First-principles data

Ta2TiCo9 (P-3m1), -1.5% biaxial strain in the (0001) plane; PET-MAD-S 1.6 (machine-learned potential); min. optical phonon freq. at Γ (imag. as negative): 114.2 cm^-1
AgLaCa<sub>2</sub>F<sub>8</sub> (I4/mmm); DFT-PBEsol; min. optical phonon freq. at Γ (imag. as negative): 87.69 cm^-1; direction-averaged optical dielectric constant: 2.587; n<sub>∞</sub> (orientational average): 1.608; extraordinary minus ordinary refractive index: 0.001
GaZn<sub>4</sub>Si (Pmmm); DFT-PBEsol; min. optical phonon freq. at Γ (imag. as negative): 56.79 cm^-1
AcCsO<sub>2</sub> (P6<sub>3</sub>/mmc); DFT (LDA); min. optical phonon freq. at Γ (imag. as negative): 26.03 cm^-1; direction-averaged optical dielectric constant: 4.140; n<sub>∞</sub> (orientational average): 2.035; extraordinary minus ordinary refractive index: -0.064